r²SCAN+U+rVV10 predicts that Fe2AlCl8 in C2/m, No. 12 has a mean Bader charge (Fe) of 1.49 e, a mean Bader charge (Al) of 2.46 e and a mean Bader charge (Cl) of -0.68 e. r²SCAN+U gives sodium ferrate(IV) in P-1, No. 2 a mean Bader charge (Na) of 0.86 e, a mean Bader charge (Fe) of 1.74 e and a mean Bader charge (O) of -1.30 e. r2SCAN meta-GGA predicts that CaAg3Zn2 in P63/mmc has a mean Bader charge (Ca) of 1.42 e, a mean Bader charge (Ag) of -0.51 e and a mean Bader charge (Zn) of 0.06 e. r²SCAN+rVV10 predicts that Ba4AuI2Br in P2/m, No. 10 has a mean Bader charge (Ba) of 1.23 e, a mean Bader charge (Au) of -2.04 e, a mean Bader charge (I) of -0.95 e and a mean Bader charge (Br) of -0.97 e.